First-principles data

compound & space group & method & result \\
\hline
AgF & F-43m & HSE06 with spin-orbit coupling & SOC-included electronic gap at the HSE06 level 1.73 eV; signed inversion gap at the HSE06 level (positive if normal, negative if inverted) 1.73 eV; topological bandgap Eg,topo (HSE06) 0.00 eV \\
rhombohedral Ba3Pb2Se2 & #166 & HSE06 with spin-orbit coupling & SOC-included electronic gap at the HSE06 level 0.00 eV; topological bandgap Eg,topo (HSE06) 0.00 eV \\